{"compound": "hexagonal molybdenum mononitride (11-20) on top of hexagonal ruthenium(10-11)", "method": "r2SCAN+rVV10", "work of separation [J/m2]": 5.01, "shortest distance across the interface [Å]": 2.04, "V_CPD [eV]": -0.955}
{"compound": "monoclinic SrBi2O4(100) on top of hexagonal molybdenum ditelluride (0001)", "method": "r2SCAN+rVV10", "work of separation [J/m2]": 0.316, "shortest distance across the interface [Å]": 3.74, "interface dipole (ID) [eV]": -0.320}
{"compound": "I41/amd Sn(110) on Fm-3m ZrN(100)", "method": "r2SCAN+rVV10", "work of separation [J/m2]": 1.40, "shortest distance across the interface [Å]": 2.73, "V_CPD [eV]": 2.37}
{"compound": "tetragonal V3B2(110) on top of cubic Nb3Pt(110)", "method": "r2SCAN+rVV10", "work of separation [J/m2]": 5.59, "shortest distance across the interface [Å]": 2.24, "V_CPD [eV]": 1.23}
{"compound": "tetragonal pentamolybdenum trisilicide (101) on top of hexagonal Ta2AlC(0001)", "method": "r2SCAN+rVV10", "work of separation [J/m2]": 5.00, "shortest distance across the interface [Å]": 2.49, "V_CPD [eV]": -0.45}
{"compound": "cubic strontium oxide (100) on top of hexagonal gallium(II) sulfide (0001)", "method": "r2SCAN+rVV10", "work of separation [J/m2]": 0.315, "shortest distance across the interface [Å]": 3.30, "interface dipole (ID) [eV]": -0.359}
{"compound": "Fm-3m MgO(100) on P4/nmm SnO(001)", "method": "r2SCAN+rVV10", "work of separation [J/m2]": 0.286, "shortest distance across the interface [Å]": 3.53, "interface dipole (ID) [eV]": -0.331}
{"compound": "orthorhombic calcium chloride (010) on top of cubic gallium arsenide (100)", "method": "r2SCAN+rVV10", "work of separation [J/m2]": 0.366, "shortest distance across the interface [Å]": 2.55, "interface dipole (ID) [eV]": 0.555}